According to DFT (r2SCAN), Pd₃Ni₂Ti [Cmmm] has an energy above hull of 95 meV/atom, a cohesive energy of 4.73 eV/atom, a states at Fermi level of 0.79 per eV per atom, an unenhanced Sommerfeld coefficient of 11.16 mJ/(mol K²) and a density of 9.97 g/cm³.
According to DFT (r2SCAN), Mn₂Ca₂C₂N [C2/m] has an energy above hull of 68 meV/atom, a cohesive energy of 4.78 eV/atom, a states at Fermi level of 0.14 per eV per atom, an unenhanced Sommerfeld coefficient of 2.31 mJ/(mol K²) and a density of 4.00 g/cm³.
According to DFT (r2SCAN), GaCaP [Pnma] has an energy above hull of 12 meV/atom, a cohesive energy of 3.71 eV/atom, a states at Fermi level of 0.05 per eV per atom, an unenhanced Sommerfeld coefficient of 0.36 mJ/(mol K²) and a density of 3.59 g/cm³.
According to r2SCAN+rVV10, Sn₅Te₆ [C2/m] has an energy above hull of 14 meV/atom, a cohesive energy of 3.19 eV/atom, a states at Fermi level of 0.45 per eV per atom, an unenhanced Sommerfeld coefficient of 11.7 mJ/(mol K²), a density of 6.38 g/cm³ and a formation energy with spin-orbit coupling of -0.242 eV/atom.
According to DFT (r2SCAN), Ga₃Ru₂Ba [Cmcm] has an energy above hull of 37 meV/atom, a cohesive energy of 4.26 eV/atom, a states at Fermi level of 0.54 per eV per atom, an unenhanced Sommerfeld coefficient of 7.68 mJ/(mol K²) and a density of 7.72 g/cm³.
According to DFT (r2SCAN), Sn₂Ru₂LaB [P4/mmm] has an energy above hull of 54 meV/atom, a cohesive energy of 5.35 eV/atom, a states at Fermi level of 0.37 per eV per atom, an unenhanced Sommerfeld coefficient of 5.22 mJ/(mol K²), a density of 8.69 g/cm³ and a formation energy with spin-orbit coupling of -0.479 eV/atom.
According to r2SCAN+rVV10, BiAs3 [R-3m] has an energy above hull of 28 meV/atom, a cohesive energy of 2.93 eV/atom, a states at Fermi level of 0.12 per eV per atom, an unenhanced Sommerfeld coefficient of 1.16 mJ/(mol K²), a density of 6.87 g/cm³ and a formation energy with spin-orbit coupling of 0.027 eV/atom.
According to DFT (r2SCAN), AuCu₄ [Immm] has an energy above hull of 26 meV/atom, a cohesive energy of 3.81 eV/atom, a states at Fermi level of 0.28 per eV per atom, an unenhanced Sommerfeld coefficient of 3.30 mJ/(mol K²), a density of 11.75 g/cm³ and a formation energy with spin-orbit coupling of -0.016 eV/atom.
According to DFT (r2SCAN), Ag₅Mg₂Ca₄ [Ibam] has an energy above hull of 52 meV/atom, a cohesive energy of 2.60 eV/atom, a states at Fermi level of 0.52 per eV per atom, an unenhanced Sommerfeld coefficient of 13.4 mJ/(mol K²) and a density of 4.71 g/cm³.
At the r2SCAN+rVV10 level, Tb5Sb3 [P63/mcm] shows an energy above hull of 0.0 meV/atom, a states at Fermi level of 0.68 per eV per atom, an unenhanced Sommerfeld coefficient of 12.88 mJ/(mol K²), a density of 8.82 g/cm³, a net moment without 4f moments of 0.00 μB per formula unit and a formation energy with spin-orbit coupling of -1.133 eV/atom.
According to DFT (r2SCAN), Sc3PdCu2Al3 [P-62m] has an energy above hull of 15 meV/atom, a cohesive energy of 4.47 eV/atom, a states at Fermi level of 0.50 per eV per atom, an unenhanced Sommerfeld coefficient of 10.71 mJ/(mol K²) and a density of 4.89 g/cm³.
At the DFT (r2SCAN) level, CuIrRh₄ [C2/m] shows an energy above hull of 70 meV/atom, a cohesive energy of 5.41 eV/atom, a states at Fermi level of 1.20 per eV per atom, an unenhanced Sommerfeld coefficient of 17.04 mJ/(mol K²), a density of 13.64 g/cm³ and a formation energy with spin-orbit coupling of 0.048 eV/atom.